{"formula": "Ba₅Bi₂", "sg": "C2/c", "xc": "r2SCAN+rVV10", "single-crystal elastic constant C46 [GPa]": 1.4}